DFT results

CrNa2O4 (R-3) | DFT-r2SCAN | volume of the unit cell (hexagonal axes) 1880 Å³ | number of formula units Z 18
Al2GaInP3As (Cm) | rev-vdW-DF2 | cell volume V 363.5 Å³ | number of atoms in the cell 16
ilmenite BiNaO3 | BEEF-vdW | volume of the conventional unit cell (hexagonal axes, Z = 6) 456.9 Å³
LaGeSi (I41md) | DFT-r2SCAN | unit cell volume (12 atoms) 275.9 Å³ | volume per atom 22.99 Å³
ZnTaNi2 (P4/mmm) | DFT-HSE06 | unit-cell volume (4 atoms) 51.69 Å³
Al2Au2Se3Te (C2) | BLYP+U | cell volume 458.7 Å³ | number of formula units Z 2 | volume per atom 28.67 Å³
Zn3Ni4Sc3Ca2Li2Sb7 (I-4m2) | DFT-HSE06 | unit cell volume (42 atoms) 856.4 Å³ | volume per atom 20.39 Å³
Rb2S (P42/mnm) | OFR2 | cell volume V (Z = 2) 273.8 Å³ | volume per atom 45.64 Å³
TiEuSrO4 (I4mm) | DFT-r2SCAN | unit cell volume (14 atoms) 188.0 Å³
Sr2PdGa3 (Fmmm) | DFT-PBEsol | cell volume V 1166 Å³ | number of atoms in the cell 48
Pt3Hf5 (P-4m2) | DFT-HSE06 | unit cell volume (8 atoms) 149.2 Å³
VTi3C2N2 (R3m) | GFN1-xTB (tight binding) | unit-cell volume (hexagonal axes) 215.3 Å³ | number of atoms in the cell 24